First-principles data

| formula | symmetry | functional | result |
|---|---|---|---|
| tetragonal TaNi₇P₂ | I4/mmm, no. 139 | r²SCAN | volume of the unit cell 237.2 Å³; number of atoms in the cell 20; volume per atom 11.86 Å³ |
| orthorhombic Ag₂ZnMnF₇ | Imma, no. 74 | PBE+U | volume of the unit cell 623.5 Å³; number of formula units Z 4 |